* Zr4CrZn3 [P4/mmm]: r²SCAN energy above hull (E_hull) 55 meV per atom, cohesive energy (E_coh) 4.02 eV atom⁻¹, total DOS at the Fermi energy 0.54 per eV per atom, unrenormalized Sommerfeld coefficient γ_0 10.16 mJ/(mol K²), D_calc 6.94 g/cc
* LaAu3Ge2 [C2/m]: r²SCAN energy above hull (E_hull) 15 meV per atom, cohesive energy (E_coh) 4.19 eV atom⁻¹, total DOS at the Fermi energy 0.28 per eV per atom, unrenormalized Sommerfeld coefficient γ_0 3.96 mJ/(mol K²), D_calc 11.65 g/cc, energy of formation including the spin-orbit interaction -0.545 eV atom⁻¹
* In2NAs [P-4m2]: PET-OMAD-S (machine-learned potential) frequency of the lowest Γ-point optical mode (negative values denote imaginary frequencies) 36.20 cm-1, directionally averaged linear coefficient of thermal expansion (CTE) at room temperature 5.561 ppm/°C, thermodynamic Grüneisen parameter γ_th at room temperature 0.793, constant-pressure heat capacity at room temperature 89.28 J/(mol K), absolute entropy at 298.15 K 128.36 J/(mol K)
* Al2CS [I-42d]: r²SCAN frequency of the lowest Γ-point optical mode (negative values denote imaginary frequencies) 202.2 cm-1, directionally averaged linear coefficient of thermal expansion (CTE) at room temperature 4.501 ppm/°C, thermodynamic Grüneisen parameter γ_th at room temperature 0.829, constant-pressure heat capacity at room temperature 72.76 J/(mol K), absolute entropy at 298.15 K 63.16 J/(mol K)
* CuSeS [Pmn2_1]: r²SCAN energy above hull (E_hull) 49 meV per atom, cohesive energy (E_coh) 3.27 eV atom⁻¹, total DOS at the Fermi energy 0.45 per eV per atom, unrenormalized Sommerfeld coefficient γ_0 3.21 mJ/(mol K²), D_calc 5.39 g/cc
* Mg2Mn2Ta2O9 [P-3c1]: r2SCAN+U vibrational entropy at 50 K 15 J/(mol K), vibrational entropy at 100 K 61 J/(mol K), vibrational entropy at 200 K 177 J/(mol K), vibrational entropy at 298 K 280 J/(mol K), vibrational entropy at 600 K 506 J/(mol K), vibrational entropy at 1000 K 687 J/(mol K)
* Zr4NiPd3P4 [Fmm2]: PBEsol+DMFT γ 16.10 mJ/(mol K²)
* Ba7Al4Sn9 [Fmm2]: r²SCAN energy above hull (E_hull) 9 meV per atom, cohesive energy (E_coh) 3.53 eV atom⁻¹, total DOS at the Fermi energy 0.40 per eV per atom, unrenormalized Sommerfeld coefficient γ_0 18.8 mJ/(mol K²), D_calc 5.16 g/cc, energy of formation including the spin-orbit interaction -0.637 eV atom⁻¹
* Ca2RuO4 [Cmce]: PBEsol+DMFT γ 46.536 mJ/(mol K²)
* Sc2YN3 [P-3m1]: PBEsol absolute entropy at 298.15 K 102.78 J/(mol K)
* YInSe2 [R-3m]: PBEsol absolute entropy at 298.15 K 175.48 J/(mol K)
* Mo6IrPt [Pm-3]: PET-OMAD-S (machine-learned potential) directionally averaged linear coefficient of thermal expansion (CTE) at room temperature 7.343 ppm/°C, thermodynamic Grüneisen parameter γ_th at room temperature 2.323, constant-pressure heat capacity at room temperature 192.32 J/(mol K), absolute entropy at 298.15 K 275.44 J/(mol K)
* Cu2Au8Zn [C2/m]: r²SCAN energy above hull (E_hull) 19 meV per atom, cohesive energy (E_coh) 3.39 eV atom⁻¹, total DOS at the Fermi energy 0.30 per eV per atom, unrenormalized Sommerfeld coefficient γ_0 7.7 mJ/(mol K²), D_calc 16.47 g/cc, energy of formation including the spin-orbit interaction -0.067 eV atom⁻¹
* Mg5ZrAu6 [Immm]: r²SCAN energy above hull (E_hull) 31 meV per atom, cohesive energy (E_coh) 3.49 eV atom⁻¹, total DOS at the Fermi energy 0.38 per eV per atom, unrenormalized Sommerfeld coefficient γ_0 10.7 mJ/(mol K²), D_calc 10.67 g/cc, energy of formation including the spin-orbit interaction -0.607 eV atom⁻¹
* Li2CeHfSe4 [P2/m]: r²SCAN cohesive energy (E_coh) 4.59 eV atom⁻¹, total DOS at the Fermi energy 0.39 per eV per atom, unrenormalized Sommerfeld coefficient γ_0 7.28 mJ/(mol K²), D_calc 5.98 g/cc, energy of formation including the spin-orbit interaction -1.636 eV atom⁻¹
* Sr2Mg3Au6 [R-3c]: r²SCAN energy above hull (E_hull) 41 meV per atom, cohesive energy (E_coh) 3.32 eV atom⁻¹, total DOS at the Fermi energy 0.35 per eV per atom, unrenormalized Sommerfeld coefficient γ_0 9.2 mJ/(mol K²), D_calc 9.75 g/cc, energy of formation including the spin-orbit interaction -0.663 eV atom⁻¹